Computed values

Calculations on CoZnSi2O6 (C2/c, #15) with r2SCAN+U yield a phonon entropy at 50 K of 9 J/(mol K), a phonon entropy at 100 K of 37 J/(mol K), a phonon entropy at 200 K of 103 J/(mol K), a phonon entropy at 298 K of 162 J/(mol K), a phonon entropy at 600 K of 299 J/(mol K) and a phonon entropy at 1000 K of 416 J/(mol K).

Calculations on Hg3(BO3)2 (R-3c) with r2SCAN+rVV10 yield a phonon entropy at 50 K of 44 J/(mol K), a phonon entropy at 100 K of 102 J/(mol K), a phonon entropy at 200 K of 191 J/(mol K), a phonon entropy at 298 K of 260 J/(mol K), a phonon entropy at 600 K of 409 J/(mol K) and a phonon entropy at 1000 K of 536 J/(mol K).

With r2SCAN+U, we obtain for ZnNi2O4 (I41/a) a phonon entropy at 50 K of 4.2 J/(mol K), a phonon entropy at 100 K of 21.0 J/(mol K), a phonon entropy at 200 K of 69.3 J/(mol K), a phonon entropy at 298 K of 114.8 J/(mol K), a phonon entropy at 600 K of 218.4 J/(mol K) and a phonon entropy at 1000 K of 303.1 J/(mol K).

Measurements on NaO2 (cubic, Fm-3m) find a standard entropy of 115.9 J/(mol K) (298 K). Calculations on marcasite NaO2 with DFT (r2SCAN) yield a phonon entropy at 50 K of 6.6 J/(mol K), a phonon entropy at 100 K of 24.9 J/(mol K), a phonon entropy at 200 K of 58.8 J/(mol K), a phonon entropy at 298 K of 82.8 J/(mol K), a phonon entropy at 600 K of 129.3 J/(mol K) and a phonon entropy at 1000 K of 165.6 J/(mol K).

With DFT (r2SCAN), we obtain for enargite-type Cu3PS4 a phonon entropy at 50 K of 23.2 J/(mol K), a phonon entropy at 100 K of 72.8 J/(mol K), a phonon entropy at 200 K of 161.6 J/(mol K), a phonon entropy at 298 K of 228.0 J/(mol K), a phonon entropy at 600 K of 358.4 J/(mol K) and a phonon entropy at 1000 K of 458.4 J/(mol K).

Calculations on NbFeMg2O6 (R3, #146) with r2SCAN+U yield a phonon entropy at 50 K of 4 J/(mol K), a phonon entropy at 100 K of 27 J/(mol K), a phonon entropy at 200 K of 96 J/(mol K), a phonon entropy at 298 K of 162 J/(mol K), a phonon entropy at 600 K of 310 J/(mol K) and a phonon entropy at 1000 K of 431 J/(mol K).

Calculations on Zr3Li14K2O14 (Immm, #71) with DFT (r2SCAN) yield a phonon entropy at 50 K of 26 J/(mol K), a phonon entropy at 100 K of 109 J/(mol K), a phonon entropy at 200 K of 330 J/(mol K), a phonon entropy at 298 K of 541 J/(mol K), a phonon entropy at 600 K of 1026 J/(mol K) and a phonon entropy at 1000 K of 1426 J/(mol K).

With DFT (r2SCAN), we obtain for Zn2Ba (C2/c, #15) a phonon entropy at 50 K of 29.1 J/(mol K), a phonon entropy at 100 K of 67.8 J/(mol K), a phonon entropy at 200 K of 115.8 J/(mol K), a phonon entropy at 298 K of 144.9 J/(mol K), a phonon entropy at 600 K of 196.8 J/(mol K) and a phonon entropy at 1000 K of 234.9 J/(mol K).

Calculations on CdYb (Pm-3m, #221) with DFT (r2SCAN) yield a phonon entropy at 50 K of 22.4 J/(mol K), a phonon entropy at 100 K of 50.0 J/(mol K), a phonon entropy at 200 K of 82.6 J/(mol K), a phonon entropy at 298 K of 102.2 J/(mol K), a phonon entropy at 600 K of 136.8 J/(mol K) and a phonon entropy at 1000 K of 162.2 J/(mol K).

With DFT (r2SCAN), we obtain for AuCuS (Cmcm, #63) a phonon entropy at 50 K of 24.9 J/(mol K), a phonon entropy at 100 K of 51.9 J/(mol K), a phonon entropy at 200 K of 90.6 J/(mol K), a phonon entropy at 298 K of 117.0 J/(mol K), a phonon entropy at 600 K of 166.8 J/(mol K) and a phonon entropy at 1000 K of 204.6 J/(mol K).

Experiment gives MoO2 (P21/c) a standard entropy of 46.3 J/(mol K) (298 K). With r2SCAN+U, we obtain for rutile MoO2 (P42/mnm) a phonon entropy at 50 K of 1.5 J/(mol K), a phonon entropy at 100 K of 8.4 J/(mol K), a phonon entropy at 200 K of 29.1 J/(mol K), a phonon entropy at 298 K of 49.2 J/(mol K), a phonon entropy at 600 K of 93.9 J/(mol K) and a phonon entropy at 1000 K of 130.5 J/(mol K).

Calculations on YSr2SbO6 (R-3, #148) with DFT (r2SCAN) yield a phonon entropy at 50 K of 22 J/(mol K), a phonon entropy at 100 K of 71 J/(mol K), a phonon entropy at 200 K of 164 J/(mol K), a phonon entropy at 298 K of 238 J/(mol K), a phonon entropy at 600 K of 392 J/(mol K) and a phonon entropy at 1000 K of 515 J/(mol K).